Q: What does DFT-PBEsol give for K₂Cd₁₇ (space group R-3m, No. 166) (wavelength: 633, thickness: 10)?
A: The minimum plasma energy over polarizations is 4.37 eV, the ratio of the second-largest to the largest principal plasma energy is 0.92, the reflectance at 633 nm is 81 %, the plasmonic quality factor −ε1/ε2 at 633 nm is 1.57, the L* colour parameter is 92 and the a* is 0.00.

Task: estimate the DFT-r2SCAN result for La₄TiNb₄O₁₅ (space group R-3c, No. 167) (wavelength: 633, thickness: 10).
Answer: minimum plasma energy over polarizations 1.93 eV, ratio of the second-largest to the largest principal plasma energy 1, reflectance at 633 nm 25 %, plasmonic quality factor −ε1/ε2 at 633 nm 0.07, L* colour parameter 46 and a* 16